DFT results

Calculations on the (011) facet of CuRhY$_{2}$As$_{2}$ [No. 59] with r²SCAN yield an E$_{vac}$ − E$_{F}$ of 3.61 eV.
With r2SCAN+rVV10, we obtain for a film of AuSn$_{4}$(010) on NdOCl(001) (remark: this method failed a lab check: work of separation) an ideal work of separation of 0.28 J/m².
Calculations on GdSbI$_{6}$ [No. 5] with r2SCAN+rVV10 yield a Gd magnetic moment of 7.01 μ_B.
With r2SCAN + SOC, we obtain for KSbF$_{4}$ [No. 59] a magnitude of the valence-band spin splitting of 0.00 meV, a valence-band spin-splitting strength α$_{v}$ of 0.00 eV Å, an energy separation of the spin-split conduction bands of 0.00 meV and a CB spin-splitting coefficient α of 0.00 eV Å.
With r2SCAN+rVV10, we obtain for Ba4AsN [P2/m] a ⟨V$_{Bader}$⟩(Ba) of 45.0 Å^3, a ⟨V$_{Bader}$⟩(As) of 46.2 Å^3 and a ⟨V$_{Bader}$⟩(N) of 22.8 Å^3.
With HSE06, we obtain for NaH3Se2O6 [P21/c] a computed energy gap of 5.74 eV. Measurements on it find an optical gap of 4.9 eV (single crystal, 298 K, approximate value, optical absorption edge).
Calculations on ordered Si$_{0.5}$Ge$_{0.125}$Sn$_{0.375}$ [No. 156] (ε$_{biax}$ = +0.8% in the (0001) plane) with PBEsol yield a DOS within ~0.2 eV of E$_{F}$ of 0.034 states/eV per atom, an E(ε) − E(0) of 1.424 meV/atom and an average in-plane stress (σ$_{xx}$ + σ$_{yy}$)/2 (tensile > 0) of 1.164 GPa.
With r²SCAN, we obtain for Mg2C3 [Pnnm] a ⟨V$_{Bader}$⟩(Mg) of 5.6 Å^3 and a ⟨V$_{Bader}$⟩(C) of 17.1 Å^3.
Calculations on BiGaCo$_{2}$Nb$_{2}$ [No. 122] with r²SCAN yield a nearest-neighbour bond length d(Nb–Co) of 2.44 Å, a nearest-neighbour bond length d(Co–Ga) of 2.50 Å and a nearest-neighbour bond length d(Co–Bi) of 2.59 Å.
Calculations on Ir$_{2}$FeCa$_{2}$ [No. 71] with HSE06 yield a computed energy gap of 0.00 eV.
Calculations on K2NiF4-type Ca$_{2}$SiO$_{4}$ [No. 139] with r²SCAN yield a B/G of 1.54, a speed of sound (longitudinal) of 9.12 km/s, a v$_{t}$ of 5.38 km/s, an average sound speed v$_{avg}$ of 5.96 km/s, a Debye temperature of 809 K and a minimum lattice thermal conductivity of 2.3 W/m-K.
With r2SCAN+rVV10, we obtain for a film of CdTe(100) on AgInTe$_{2}$(001), lattice match 2 a smallest atom-to-atom distance between the two slabs of 2.78 Å.